## HgFr₂Te₂ (C2/m, no. 12)
r2SCAN+rVV10 results
ΔE(VB1–VB2): 0.00 eV

## HfAg₃RbS₄ (P4̄3m, no. 215)
r2SCAN+rVV10 results
ΔE(VB1–VB2): 0.00 eV

## Pr2ScRhO6 (P21/c)
r²SCAN results
ΔE(VB1–VB2): 0.00 eV

## C₃H₃F₃N₄ (P2₁/c, no. 14)
r2SCAN+rVV10 results
ΔE(VB1–VB2): 0.00 eV

## DyPmTl₂S₄ (P2/m, no. 10)
r2SCAN+rVV10 results
ΔE(VB1–VB2): 0.73 eV

## Cd2BiI (I-42d)
r2SCAN+rVV10 results
ΔE(VB1–VB2): 0.00 eV

## C₂₀H₂₅NO₅ (P1, no. 1)
r2SCAN+rVV10 results
ΔE(VB1–VB2): 0.02 eV

## hexalithium uranate (R3̄m, no. 166)
r²SCAN results
ΔE(VB1–VB2): 0.00 eV